Simulation summary

r2SCAN meta-GGA run on lithium sulphide (#62) finished: elastic constant (C44) = 6.5 GPa, elastic constant (C55) = 31.8 GPa, elastic constant (C66) = 25.1 GPa
r2SCAN meta-GGA run on V (Pm-3n) finished: elastic constant (C11) = 236 GPa, elastic constant (C12) = 168 GPa, elastic constant (C44) = 44.6 GPa